Computed values

PBE predicts that Cs$_2$HgSe$_2$ (Pbam) has a cell volume (Z = 2) of 436.9 Å³.
PBE+U gives Ag$_2$CoGe$_2$O$_6$ (Fdd2) a cell volume of 1324 Å³, a number of atoms in the cell of 88 and a volume per atom of 15.04 Å³.
r2SCAN+rVV10 gives TmAg2SbS4 (C2) a unit-cell volume of 347.0 Å³, a number of formula units Z of 2 and a volume per atom of 21.69 Å³.
r2SCAN gives BaSr$_3$Mn$_2$Ti$_2$O$_{12}$ (P$\bar{4}$m2) a unit cell volume of 232.0 Å³ and a number of formula units Z of 1.
r2SCAN predicts that Cu$_7$AuIn (Imm2) has a volume of the conventional unit cell (18 atoms) of 238.8 Å³ and a volume per atom of 13.27 Å³.
r2SCAN+rVV10 predicts that Mg$_3$(O$_2$)$_4$ (R$\bar{3}$m) has a unit cell volume (hexagonal axes) of 354.4 Å³ and a number of atoms in the cell of 33.
HSE06 predicts that Ba4AsTe2Br (I4/mmm) has a unit cell volume (Z = 2) of 663.5 Å³ and a volume per atom of 41.47 Å³.
PBEsol predicts that RbCaVI$_2$Cl$_4$ (C2) has a unit-cell volume (Z = 2) of 595.9 Å³ and a volume per atom of 33.11 Å³.
r2SCAN+U predicts that Li$_2$SrMnF$_6$ (R3) has a volume of the unit cell (hexagonal axes, Z = 3) of 343.2 Å³.
PBEsol predicts that MgNiPtIn (P4/mmm) has a unit cell volume of 244.4 Å³ and a number of atoms in the cell of 16.
SCAN predicts that InAl$_5$N$_6$ (P3m1) has a unit cell volume (12 atoms) of 133.9 Å³.
BEEF-vdW predicts that Eu$_3$S$_4$ (I$\bar{4}$3d) has a unit-cell volume (Z = 4) of 654.4 Å³.
PBEsol predicts that AlIn$_4$GaN$_6$ (Cm) has a volume of the conventional unit cell of 330.3 Å³, a number of atoms in the cell of 24 and a volume per atom of 13.76 Å³.
r2SCAN gives Sc6SiS5 (C2/m) a volume of the conventional unit cell (24 atoms) of 437.0 Å³.
PBEsol gives Hf4Ag3AuCu16 (P-43m) a volume of the conventional unit cell of 323.0 Å³ and a number of atoms in the cell of 24.
TPSS gives Hf$_3$Si$_3$N$_8$ (R3) a volume of the conventional unit cell (hexagonal axes) of 489.8 Å³ and a number of formula units Z of 3.